Calculations on WSe3 [P4/mbm, no. 127] with PET-OMAD-S (machine-learned potential) yield a unit cell volume (Z = 4) of 560.5 Å³.
With MACE-MPA-0 (machine-learned potential), we obtain for CsCl-type PdAl a unit cell volume (2 atoms) of 28.71 Å³ and a volume per atom of 14.35 Å³.
With PBEsol, we obtain for TaNb3N5 [Cm] a unit cell volume of 198.5 Å³, a number of atoms in the cell of 18 and a volume per atom of 11.03 Å³.
Calculations on β′-ZnCu with LDA yield a unit cell volume of 23.57 Å³ and a number of formula units Z of 1.
Calculations on K2TiF4Cl2 [C2/m, no. 12] with LDA yield a unit cell volume (Z = 2) of 310.4 Å³.
With r²SCAN+rVV10, we obtain for Fe7Ge3 [C2/m, no. 12] a unit cell volume of 247.8 Å³, a number of formula units Z of 2 and a volume per atom of 12.39 Å³.
Calculations on LaIr2Zn9 [I41/amd] with r2SCAN yield a unit cell volume (Z = 4) of 763.2 Å³.
With r2SCAN, we obtain for Sc5SeS4 [R-3m] a unit cell volume (hexagonal axes) of 545.7 Å³ and a number of formula units Z of 3.
Calculations on chalcopyrite AgGaTe2 with TM yield a unit cell volume (16 atoms) of 479.5 Å³ and a volume per atom of 29.97 Å³.
With PBE+D3(BJ), we obtain for alpha-SnO a unit cell volume of 69.94 Å³ and a number of formula units Z of 2.
With SevenNet-l3i5 (machine-learned potential), we obtain for NiPtCu8 [P2/m, no. 10] a unit cell volume (10 atoms) of 121.8 Å³.
With r2SCAN, we obtain for BaZnGa2Al [I-4m2] a unit cell volume (10 atoms) of 221.0 Å³.
With B3LYP, we obtain for B33 ZrNi [Cmcm, no. 63] a unit cell volume (Z = 4) of 135.8 Å³.
Calculations on TiAlBr6 [R-3, no. 148] with r2SCAN yield a unit cell volume (hexagonal axes, 24 atoms) of 625.5 Å³.
Calculations on LiCaPO4 [P31c, no. 159] with r2SCAN yield a unit cell volume (42 atoms) of 485.5 Å³ and a volume per atom of 11.56 Å³.
Calculations on FrRb2I2Br [Cm, no. 8] with PBEsol yield a unit cell volume (24 atoms) of 1169 Å³.
Calculations on NbSiAs [P4/nmm, no. 129] with r2SCAN yield a unit cell volume of 97.20 Å³ and a number of formula units Z of 2.
With r²SCAN0, we obtain for Ba2Mg2As2O [I4/mmm, no. 139] a unit cell volume of 327.2 Å³ and a number of atoms in the cell of 14.
Calculations on perovskite InCrO3 with PBEsol (remark: not the ground state) yield a unit cell volume of 208.3 Å³ and a number of atoms in the cell of 20.
Calculations on TaRu3O8 [Cmmm, no. 65] with PBEsol yield a unit cell volume (24 atoms) of 258.4 Å³ and a volume per atom of 10.77 Å³.
With r2SCAN, we obtain for CuGaGeS4 [I-4, no. 82] a unit cell volume of 280.8 Å³ and a number of atoms in the cell of 14.
With r2SCAN, we obtain for KCo2N2 [I4/mcm, no. 140] a unit cell volume of 337.8 Å³ and a number of atoms in the cell of 20.
Calculations on Ta5Nb [P-3m1, no. 164] with PBEsol yield a unit cell volume (Z = 1) of 105.9 Å³.
Calculations on Ta5NiGe2 [I4/mcm, no. 140] with r2SCAN yield a unit cell volume (32 atoms) of 513.3 Å³ and a volume per atom of 16.04 Å³.
Calculations on HfZrTi2O8 [I-4m2] with PBEsol yield a unit cell volume of 290.8 Å³ and a number of atoms in the cell of 24.
Calculations on SrCo4As12 [Im-3, no. 204] with r2SCAN yield a unit cell volume (34 atoms) of 579.4 Å³.
Calculations on YInV2O8 [I-4, no. 82] with r²SCAN+D3(BJ)-ATM yield a unit cell volume (Z = 2) of 271.1 Å³ and a volume per atom of 11.29 Å³.
With rVV10, we obtain for PbP [P-3m1, no. 164] a unit cell volume (4 atoms) of 105.1 Å³.
With N12, we obtain for CsTl2BiF6 [R3] a unit cell volume (hexagonal axes) of 698.7 Å³ and a number of formula units Z of 3.
With r2SCAN, we obtain for IrSbP [Pc] a unit cell volume of 223.7 Å³ and a number of atoms in the cell of 12.
Calculations on Sr3ZnIn [Cmcm, no. 63] with r2SCAN yield a unit cell volume of 727.0 Å³ and a number of atoms in the cell of 20.
With PBEsol, we obtain for TaNb3Co4P4 [Pm, no. 6] a unit cell volume (12 atoms) of 148.7 Å³.